Simulation summary

Formula	Space group	Functional	Cell volume per atom [Å^3/atom]
Au4AgIn	Cmmm, orthorhombic	HSE06	18